Nb-Cu compound Nb₄Cu₃ (P6/mmm, No. 191)
functional: phonons alone in r²SCAN, at 300 K
mean free path of electrons at 300 K in r2SCAN, with any correction for spin-orbit coupling: 3.0 nm
phonon-limited resistivity at 300 K in r2SCAN, with any correction for spin-orbit coupling: 44.19 μΩ cm